{"compound": "CeCoC", "space_group": "P2₁/c", "method": "r2SCAN", "remark": "not an altermagnet", "current spin polarization along the optimal direction [%]": 0.00, "largest altermagnetic splitting between spin-up and spin-down bands [eV]": 0.00, "average altermagnetic spin splitting [eV]": 0.000}